Calculations on PdTi$_{4}$S$_{8}$ (#12) with r²SCAN yield a ΔE$_{hull}$ of 0.0 meV atom⁻¹, a cohesive energy E$_{c}$ of 4.99 eV/atom, a DOS(E$_{F}$) of 0.20 per eV per atom, a band-structure Sommerfeld coefficient γ$_{band}$ of 6.0 mJ/(mol K²) and a density ρ of 3.83 g cm⁻³.

With r²SCAN, we obtain for CaV$_{2}$Ga$_{4}$ (#139) a ΔE$_{hull}$ of 0.0 meV atom⁻¹, a cohesive energy E$_{c}$ of 3.69 eV/atom, a DOS(E$_{F}$) of 0.19 per eV per atom, a band-structure Sommerfeld coefficient γ$_{band}$ of 3.08 mJ/(mol K²) and a density ρ of 5.94 g cm⁻³.

Calculations on the (0001) surface of Ni$_{2}$CuSn$_{4}$ (#166) (8.6 Å slab) with PBEsol+DMFT yield a Sommerfeld parameter γ of 12.831 mJ/(mol K²).

With r²SCAN, we obtain for Au2Zn2In (I4/mmm) a ΔE$_{hull}$ of 58 meV atom⁻¹, a cohesive energy E$_{c}$ of 2.63 eV/atom, a DOS(E$_{F}$) of 0.33 per eV per atom, a band-structure Sommerfeld coefficient γ$_{band}$ of 3.85 mJ/(mol K²), a density ρ of 11.56 g cm⁻³ and a formation enthalpy with spin-orbit coupling of -0.197 eV/atom.

Calculations on IrPtGe2 (Pmc21) with r²SCAN yield a ΔE$_{hull}$ of 0.0 meV atom⁻¹, a cohesive energy E$_{c}$ of 5.60 eV/atom, a DOS(E$_{F}$) of 0.14 per eV per atom, a band-structure Sommerfeld coefficient γ$_{band}$ of 1.32 mJ/(mol K²), a density ρ of 13.86 g cm⁻³ and a formation enthalpy with spin-orbit coupling of -0.428 eV/atom.

Calculations on KCaUCl6 (P-31c) with r²SCAN+U yield a C$_{V}$,m at 50 K of 96.3 J/(mol K), a C$_{V}$,m at 100 K of 161.1 J/(mol K), a C$_{V}$,m at 200 K of 203.4 J/(mol K), a C$_{V}$,m at 298 K of 214.2 J/(mol K), a C$_{V}$,m at 600 K of 222.3 J/(mol K) and a C$_{V}$,m at 1000 K of 223.2 J/(mol K).

With r²SCAN, we obtain for Ba2SrGa2Al3 (P63/mmc) a ΔE$_{hull}$ of 45 meV atom⁻¹, a cohesive energy E$_{c}$ of 3.18 eV/atom, a DOS(E$_{F}$) of 0.46 per eV per atom, a band-structure Sommerfeld coefficient γ$_{band}$ of 8.72 mJ/(mol K²) and a density ρ of 4.38 g cm⁻³.

With r²SCAN+rVV10, we obtain for amorphous Ti$_{0.74}$Nb$_{0.2}$Pb$_{0.06}$O$_{2.04}$ (remark: a learned potential made the glass) a vibrational entropy S$_{vib}$ at 300 K of 2.20 k_B per atom and a ZPE of 72.8 meV atom⁻¹.